With r2SCAN, we obtain for the (0001) surface plane of barium fluoride phosphate (Ba<sub>5</sub>(PO<sub>4</sub>)<sub>3</sub>F) [#176] (terminated by half a plane of Ba, with 3 O beneath) a filled surface-state position with respect to the VB maximum of 0.17 eV and a direction-averaged surface stress (tensile positive) of 0.3 N/m.

With r2SCAN+U+rVV10, we obtain for the (10-10) surface of Ni(OH)2 [P-3m1] (ending in OH over Ni) a filled surface-state position with respect to the VB maximum of 0.14 eV, an unoccupied surface-state depth (E<sub>c</sub> − E<sub>ss</sub>) of 0.80 eV and a direction-averaged surface stress (tensile positive) of 1.0 N/m.

With r2SCAN+rVV10, we obtain for the (001) surface plane of K<sub>2</sub>PdSe<sub>2</sub> [#71] (K-terminated, with PdSe<sub>2</sub> beneath) a filled surface-state position with respect to the VB maximum of 0.11 eV and a direction-averaged surface stress (tensile positive) of 0.1 N/m.

With r2SCAN, we obtain for the (20-1) surface plane of Ba<sub>2</sub>MgB<sub>2</sub>S<sub>6</sub> [#12] (S-terminated, with B beneath) a filled surface-state position with respect to the VB maximum of 0.33 eV and a direction-averaged surface stress (tensile positive) of 0.6 N/m.

Calculations on the (11-20) surface plane of molybdic oxide (MoO<sub>3</sub>) [#161] (terminated by 2 O, with O beneath) with r2SCAN yield a filled surface-state position with respect to the VB maximum of 0.50 eV and a direction-averaged surface stress (tensile positive) of 0.3 N/m.

Calculations on the (10-11) surface plane of NaInS<sub>2</sub> [#166] (terminated by half a plane of Na, with S beneath) with r2SCAN yield a filled surface-state position with respect to the VB maximum of 0.22 eV and a direction-averaged surface stress (tensile positive) of 0.7 N/m.

Calculations on the (100) surface of SiN2 [Pa-3] (ending in N over Si) with r2SCAN yield a filled surface-state position with respect to the VB maximum of 0.70 eV, an unoccupied surface-state depth (E<sub>c</sub> − E<sub>ss</sub>) of 1.16 eV and a direction-averaged surface stress (tensile positive) of 4.7 N/m.